{"formula": "Ag₂Cs₆O", "sg": "P6₃mc, hexagonal", "xc": "r2SCAN meta-GGA", "average Bader volume per Cs atom [Å3]": 48.5, "average Bader volume per Ag atom [Å3]": 68.8, "average Bader volume per O atom [Å3]": 18.6}
{"formula": "Cs₂WO₄ (cesium tungstate)", "sg": "C2/m, monoclinic", "xc": "r2SCAN meta-GGA", "electron effective mass along b [m₀]": 0.46, "me* at 8° from a [m₀]": 0.50, "me* at 8° from the ab-plane normal [m₀]": 0.64}
{"formula": "PdNi₄Y", "sg": "F4̄3m, cubic", "xc": "r2SCAN meta-GGA", "unscreened plasma energy of the conduction electrons [eV]": 3.24, "lowest-energy plasmon [eV]": 8.98, "plasmonic quality factor −ε1/ε2 at 633 nm": 0.36, "percentage of solar radiation absorbed by an opaque slab [%]": 36, "T_lum (film thickness 10 nm) [%]": 23, "mean imaginary part of the interband dielectric function from 800 to 2500 nm": 49}
{"formula": "CuMgP", "sg": "Pnma, orthorhombic", "case": "at 300 K", "xc": "r2SCAN meta-GGA", "phonon frequency below which 50% of the heat is carried for a grain size of 100 nm [cm-1]": 65, "phonon frequency below which 90% of the heat is carried for a grain size of 100 nm [cm-1]": 240}